formula; space group; functional; ratio of absorption cross-section to particle volume for a small sphere suspended in water at wavelengths of 400 to 700 nm [μm²/μm³]; ratio of absorption cross-section to particle volume for a small sphere suspended in water at wavelengths of 700 to 1350 nm [μm²/μm³]
cubic Mn1 Mo1 Ti1 V1; F4̄3m; r2SCAN; 9.6; 4.7
tetragonal Ag3 Al4 Mg1 Sr2; P4̄m2; r2SCAN; 29; 4.8
tetragonal Co1 Fe2; P4/mmm; r2SCAN; 14; 6.2
rhombohedral Ca2 Rh1 Zn3; R3̄m; r2SCAN; 24; 4.9
Ca4Au; Pm-3m; r2SCAN; 60; 6.4
orthorhombic Mg5 Pt6 Rh1; Immm; r2SCAN; 17; 3.8
orthorhombic Ag2 Se1; Cmcm; r2SCAN; 9.3; 3.9
Sc4CO; Imma; r2SCAN; 24; 8.6
kojonenite (Pd₇SnTe₂); -; r2SCAN; 26; 5.4
hexagonal Y1 Zn5; P6/mmm; r2SCAN; 15; 3.8
orthorhombic Mo5 Pt1 V6; Immm; r2SCAN; 9.7; 3.1
tetragonal As4 Au1 Pt3 Sr2; P4̄m2; r2SCAN; 24; 5.9
Sc5SnSe4; I4/m; r2SCAN; 20; 15
YGa; Cmcm; r2SCAN; 19; 7.0
hexagonal Ca1 Ga3 Zn2; P6/mmm; r2SCAN; 9.9; 3.6
cubic Ir1 Ni1 Sc1 Y1; F4̄3m; r2SCAN; 20; 6.9